{"compound": "chalcopyrite MgSiP2", "space_group": "I-42d", "method": "r2SCAN", "unit cell volume [Å³]": 333.8, "number of formula units Z": 4, "volume per atom [Å³]": 20.86}
{"compound": "Th4AuAs3", "space_group": "R-3m", "method": "r2SCAN+rVV10", "unit cell volume (hexagonal axes, Z = 3) [Å³]": 654.0}
{"compound": "Bi3Sb2Se", "space_group": "Immm", "method": "PET-OMAD-S (machine-learned potential)", "unit cell volume (12 atoms) [Å³]": 359.4}
{"compound": "Ti2N2F", "space_group": "I4/mmm", "method": "PBEsol", "cell volume V (10 atoms) [Å³]": 103.4}